formula; symmetry; system; method; calculated band gap [eV]; measured
zinc blende SiGe; -; (001) plane strained biaxially by -1%; GW (G₀W₀@PBE); 0.90; Si0.5Ge0.5 (alloy, amorphous): optical gap 1.45 eV (film, hydrogenated a-Si,Ge:H, about 50 at.% Ge, glow discharge, Tauc plot)
Fr1 Sb1 Sr1; #129; -; DFT-HSE06; 1.64; -
Br2 Hg1 Se6; #12; -; DFT-HSE06; 1.87; -
Bi1 O4 Pa1; #141; -; DD-r2SCANH with spin-orbit coupling; 3.51; -